Formula, Space group, Theory, High-frequency dielectric constant (HSE06)
GdBiFe2O6, Pm, "HSE06, on the structure from r²SCAN", 5.64
Cu2CdO4, I41/a, "HSE06, on the structure from r²SCAN+U", 7.40